Calculated properties

Within r2SCAN, CoY₂ (I4/mcm, #140) is found to have a magnetic moment of 0.00 μB per formula unit.

Al₂CuO₄ (Fd-3m, #227) was studied in PBEsol, where its magnetic moment equals 1.00 μB per formula unit.

Within r2SCAN, Cd₃Hg₄Gd (Im-3m, #229) is found to have a magnetic moment of 7.96 μB per formula unit.

Within N12, Co₇Ni₂ (Immm, #71) (remark: another spin order may be lower) is found to have a magnetic moment of 12.06 μB per formula unit.

Pt₂Co₅V (Pmmn, #59) was studied in r2SCAN, where its magnetic moment equals 7.46 μB per formula unit.

FeNi3 (I4/mmm) was studied in HSE06, where its magnetic moment equals 5.65 μB per formula unit.

Within r2SCAN, Gd2Sn2O7 (Fd-3m) is found to have a magnetic moment of 0.00 μB per formula unit.

Mn₃Mg₂LiO₈ (R3m, #160) was studied in r2SCAN (remark: another spin order may be lower), where its magnetic moment equals 10.00 μB per formula unit.

TlAuSe2 (Cmcm) was studied in r2SCAN, where its magnetic moment equals 0.00 μB per formula unit.

Within r2SCAN+rVV10, MgSi₂B₁₂ (Pnma, #62) is found to have a magnetic moment of 0.00 μB per formula unit.

Within HSEsol, CaTiB₂O₆ (R-3, #148) is found to have a magnetic moment of 0.00 μB per formula unit.

Co₉Cu₃O₁₆ (Cm, #8) was studied in r2SCAN+U, where its magnetic moment equals 0.00 μB per formula unit.

PtNiCo₈Ir₂ (C2, #5) was studied in r2SCAN (remark: another spin order may be lower), where its magnetic moment equals 17.07 μB per formula unit.

HfB₁₂ (Fm-3m, #225) was studied in r2SCAN, where its magnetic moment equals 0.00 μB per formula unit.

PBr₃ (R-3, #148) was studied in r2SCAN+D4, where its magnetic moment equals 0.00 μB per formula unit.

Within PBE, VF₂Cl (P4/mmm, #123) (remark: another spin order may be lower) is found to have a magnetic moment of 2.0 μB per formula unit.

Within r2SCAN+rVV10, NiGeO₄ (Pnma, #62) is found to have a magnetic moment of 0.00 μB per formula unit.

Within r2SCAN, Ga₃Os₂Y (Cmmm, #65) is found to have a magnetic moment of 0.00 μB per formula unit.

PtCuNi₂Co (C2, #5) was studied in SOGGA (remark: another spin order may be lower), where its magnetic moment equals 3.16 μB per formula unit.

NbTiPb₂O₆ (P4/mmm, #123) was studied in AM05 (remark: doubtful), where its magnetic moment equals 0.01 μB per formula unit.

Within r2SCAN, Co₃Y₂Si₅ (Ibam, #72) is found to have a magnetic moment of 0.6 μB per formula unit.

Within PBEsol, Ti4Cu3Ag3 (Amm2) (remark: not the ground state) is found to have a magnetic moment of 1.90 μB per formula unit.

AgInS2 (P-4m2) was studied in r2SCAN+rVV10, where its magnetic moment equals 0.00 μB per formula unit.

AuLa₄Ge₃ (Pmm2, #25) was studied in r2SCAN (remark: the magnetic order is undecided), where its magnetic moment equals 0.55 μB per formula unit.

Within r2SCAN, K2Zn2Be2Si3O11 (Imma) is found to have a magnetic moment of 0.00 μB per formula unit.

Within r2SCAN+rVV10, La2SiN2S2 (P21/c) is found to have a magnetic moment of 0.00 μB per formula unit.

RbFeO3 (P63/mmc) was studied in r2SCAN+U, where its magnetic moment equals 0.00 μB per formula unit.

Within r2SCAN, Dy5Pd2Al (I4/mcm) (remark: 4f moments left out) is found to have a magnetic moment of 0.73 μB per formula unit.

Within WC, Al₂Mn (P4/mmm, #123) (remark: other calculations of this phase find no net moment) is found to have a magnetic moment of 1.26 μB per formula unit.

Within r2SCANh, Rh₇GaAg₈S₁₆ (C2/m, #12) is found to have a magnetic moment of 0.00 μB per formula unit.

Within r2SCAN+rVV10, Bi₄Ta₂₀Y₄Sb₇O₄ (P2/m, #10) is found to have a magnetic moment of 0.00 μB per formula unit.

Within r2SCAN, MnCoPd6 (P4/mmm) is found to have a magnetic moment of 8.21 μB per formula unit.